DFT results

Formula	Symmetry	Case	Functional	Result
Cu₂Pt₅W	I4/mmm, #139	-	r2SCAN	free-carrier plasma energy without interband screening 4.16 eV; lowest bare plasma energy over all polarisations 4.03 eV; Q_LSP (−ε′/ε″) at 633 nm 0.14; fraction of incident sunlight absorbed by an opaque specimen 36 %; VLT (10 nm film) 13 %; width of the hyperbolic region 0.00 eV
AgF₃H₂	C2/c, #15	-	r²SCAN shifted to the HSE06 gap	direct absorption edge (α = 1 μm⁻¹) 5.24 eV; calculated excess of the optical onset over the energy gap 0.92 eV; direct absorption edge (α = 10 μm⁻¹) 7.50 eV; α at 589 nm (direct transitions only) 0.00 per μm; ideal solar cell efficiency η (thickness L = 0.5 μm, direct absorption) 0.0 %
Ag₂Al₄IrPt	P4mm, #99	uniaxially strained by -1.5% along [100]	MS-PBEl	density of states N(E) averaged over approximately EF ± 0.2 eV 0.278 states/eV per atom; energy relative to the unstrained structure 1.419 meV atom⁻¹; σ_uniaxial (tensile > 0) -2.290 GPa
BaGa₂O₄	Cmc2₁, #36	(130) slab, terminated by O (out of GaO) over Ga (out of GaO) and Ba, from the bulk band edges	HSE06	surface EA 2.1 eV